Calculated properties

[DFT (r2SCAN)] orthorhombic Y₄ZrN₅ (space group #71): unit cell volume (20 atoms) = 280.0 Å³